Formula, Symmetry, System, Method, Remark, Result, observed
tetragonal intermetallic LaAu2Zn4, #136, -, r²SCAN, -, 5d orbital population per La atom (occupied states) 2.6; band center ε_5d − E_F of occupied La states -2.81 eV; 4f orbital population per La atom (occupied states) 0.2; band center ε_4f − E_F of occupied La states -2.40 eV; 5d orbital population per Au atom (occupied states) 9.7; band center ε_5d − E_F of occupied Au states -5.34 eV, -
Mo(110) coating on HfSiO4(101), -, -, r²SCAN+rVV10 with HSE06 band edges, -, Φ_Bn 2.86 eV, -
tetragonal intermetallic SrCa14Mg, #123, -, r²SCAN, -, unscreened Drude plasma energy 3.11 eV; lowest plasmon frequency 4.25 eV; width of the transparent region above the plasmon frequency 0.00 eV; −Re(ε)/Im(ε) at a wavelength of 633 nm 2.3; fraction of incident sunlight absorbed by an opaque specimen 23 %; fraction of daylight transmitted by a 10-nm-thick film 64 %, -
monoclinic LiLuP4O12, #15, -, r²SCAN, -, absolute value of eQV_zz/h at the lutetium nucleus 768 MHz; highest nuclear quadrupole resonance frequency of lutetium 155 MHz, -
G-phase Zr6Ni16Si7, -, -, r²SCAN, -, density of states at the Fermi energy 0.56 per eV per atom, -
tetragonal intermetallic Ag5Zn4Sn, #123, -, r²SCAN, -, density of states at the Fermi energy 0.26 per eV per atom, -
"cubic K2PdCl6(110)/cubic Ge(110), coincidence cell 2", -, -, r²SCAN+rVV10, -, interface separation energy 1.28 J/m^2; minimum distance across the interface d_min 2.25 Å; dipole-induced potential shift at the interface 1.36 eV, -
orthorhombic CdZnSeTe, #25, +1% biaxial strain in the (001) plane, SOGGA, -, theoretical minimum direct energy gap 0.565 eV, -
orthorhombic intermetallic Y2Rh3Ga5, #72, -, r²SCAN, -, ε_1 at 633 nm -0.09; imaginary permittivity ε″ at 633 nm 18, -
cubic intermetallic MgRhIrIn, #216, -, r²SCAN, -, 4d orbital population per Rh atom (occupied states) 8.6; band center ε_4d − E_F of occupied Rh states -2.03 eV; 5d orbital population per Ir atom (occupied states) 8.4; band center ε_5d − E_F of occupied Ir states -2.15 eV; 5s orbital population per In atom (occupied states) 1.2; band center ε_5s − E_F of occupied In states -6.49 eV, -
"a-O-Ti (33.3 at.% Ti, balance O)", -, "substitutional Mo on the Ti site (Mo_Ti), mean over sites", HSE06, this method failed its lab check; a learned potential made the glass, (+1/+2) CTL above the VBM 2.80 eV; (+1/+2) CTL below the CBM 1.44 eV; (0/+1) CTL above the VBM 3.29 eV; (0/+1) CTL below the CBM 0.95 eV; (-1/0) CTL above the VBM 3.71 eV; (-1/0) CTL below the CBM 0.53 eV, -
rhombohedral intermetallic Mn3Fe26, #160, -, r²SCAN, -, "max. atomic moment 3.12 μB; saturation magnetisation μ_0M_s 1.96 T; absolute DOS spin polarization at E_F 53 %; lowest energy among non-FM spin configurations, referenced to FM -22 meV per magnetic atom", -
tetragonal plutonium rhodium silicide PuRh2Si2, #139, +2% biaxial strain in the (100) plane, PBEsol+SOC, not the ground state, net magnetic moment μ 0.96 Bohr magnetons per atom, -
orthorhombic yttrium rhodium iridium boride YRhIr2B2, #65, -, r²SCAN, -, 2p orbital population per B atom (occupied states) 2.5; band center ε_2p − E_F of occupied B states -4.82 eV, -
cubic intermetallic TaW3, #225, -, r²SCAN, -, vibrational free energy F_vib at T = 50 K 30 meV/atom; vibrational free energy F_vib at T = 100 K 27 meV/atom; vibrational free energy F_vib at T = 200 K 9 meV/atom; vibrational free energy F_vib at T = 298 K -20 meV/atom; vibrational free energy F_vib at T = 600 K -151 meV/atom; vibrational free energy F_vib at T = 1000 K -385 meV/atom, -
orthorhombic cesium silver nickel fluoride CsAgNiF5, #74, -, HSE06, -, theoretical minimum direct band gap 2.05 eV, -
monoclinic strontium calcium molybdenum oxide Sr2CaMoO6, #12, -, r²SCAN, -, Pugh's ratio B/G 2.38; v_l 6.32 km s⁻¹; transverse wave speed c_T 3.28 km s⁻¹; average speed of sound 3.67 km s⁻¹; Debye temperature 455 K; minimum lattice thermal conductivity 1.2 W/(m·K), -
tetragonal intermetallic CoPt2, #141, spins ferromagnetic, r²SCAN, -, net magnetic moment μ 0.96 Bohr magnetons per atom, -
triclinic intermetallic LiMgSc2Pt2, #2, -, HSE06, -, V/N 17.8 Å^3/atom, -
MnAl2Te4, I-42m, "(103) surface, ending in Te over Al, from the bulk band edges", HSE06, -, surface electron affinity 4.13 eV, -
cubic intermetallic TaAg, #221, -, LDA, -, E_f 0.58 eV/atom, -
tetragonal Sr2Zn4GeSi3, #115, -, HSE06, -, theoretical energy band gap 0.00 eV, -
GaN(0001) covered by a-Al2O3, -, -, r²SCAN with dielectric-dependent hybrid r²SCAN band edges, a learned potential made the glass; this method failed its lab check, valence band discontinuity ΔE_v (positive if higher in GaN) 1.86 eV; internal photoemission barrier 5.50 eV, "the interface of GaN with Al2O3: valence band offset 1.2 eV (in size, film, ALD Al2O3, XPS)"
Pb(111) coating on Li2SiO3(100), -, -, r²SCAN+rVV10 with HSE06 band edges, -, Φ_Bn 3.83 eV, -